Simulation summary

Crystal & Symmetry & Case & Method & Remark & Result \\
\hline
monoclinic Ga$_2$Ge$_2$O$_7$ & P2$_1$/c & holes & r2SCAN + SOC & - & highest power factor over relaxation time (300 K) 28 ×10¹⁰ W/(m K² s); highest power factor over relaxation time (600 K) 32 ×10¹⁰ W/(m K² s); highest power factor over relaxation time (900 K) 31 ×10¹⁰ W/(m K² s) \\
orthorhombic Au1 Ca2 N1 & Cmcm & electrons as charge carriers & HSE06 + SOC & - & highest power factor over relaxation time (300 K) 18 ×10¹⁰ W/(m K² s); highest power factor over relaxation time (600 K) 38 ×10¹⁰ W/(m K² s); highest power factor over relaxation time (900 K) 45 ×10¹⁰ W/(m K² s) \\
RbAuF6 & R-3 & electrons & HSE06 + SOC & The electrons are so heavy that they may hop rather than move in bands, which the calculation assumes & highest power factor over relaxation time (300 K) 18 ×10¹⁰ W/(m K² s); highest power factor over relaxation time (600 K) 15 ×10¹⁰ W/(m K² s); highest power factor over relaxation time (900 K) 11 ×10¹⁰ W/(m K² s) \\
InAl3P4 & P-43m & electrons & r2SCAN + SOC & - & highest power factor over relaxation time (300 K) 11 ×10¹⁰ W/(m K² s); highest power factor over relaxation time (600 K) 33 ×10¹⁰ W/(m K² s); highest power factor over relaxation time (900 K) 65 ×10¹⁰ W/(m K² s) \\
monoclinic CuGaSeS & Cc & holes & r2SCAN + SOC & The undoped crystal's own electrons and holes change the coefficient by 10 μV/K or more up to 10¹⁸ per cm³ at 900 K, and the second set's often at heavier doping and lower temperature too. Those values hang on the gap, and on giving electrons and holes the same relaxation time. r2SCAN usually makes a gap too narrow. HSE06 gives these bands a gap of 1.72 eV & highest power factor over relaxation time (with a coefficient of at least 100 microvolt per K, 300 K) 8.9 ×10¹⁰ W/(m K² s) \\
monoclinic ordered CuAlTe$_{1.5}$Se$_{0.5}$ & C2 & holes & HSE06 + SOC & - & highest power factor over relaxation time (with a coefficient of at least 100 microvolt per K, 300 K) 6.0 ×10¹⁰ W/(m K² s); highest power factor over relaxation time (with a coefficient of at least 100 microvolt per K, 600 K) 22 ×10¹⁰ W/(m K² s) \\
monoclinic K$_2$B$_2$S$_7$ & C2/c & holes & HSE06 + SOC & - & highest power factor over relaxation time (300 K) 5.2 ×10¹⁰ W/(m K² s); highest power factor over relaxation time (600 K) 8.2 ×10¹⁰ W/(m K² s); highest power factor over relaxation time (900 K) 9.4 ×10¹⁰ W/(m K² s) \\
tetragonal Cu$_2$BeSnTe$_4$ & I$\bar{4}$ & holes & HSE06 + SOC & - & highest power factor over relaxation time (300 K) 5.0 ×10¹⁰ W/(m K² s); highest power factor over relaxation time (600 K) 17 ×10¹⁰ W/(m K² s); highest power factor over relaxation time (900 K) 34 ×10¹⁰ W/(m K² s) \\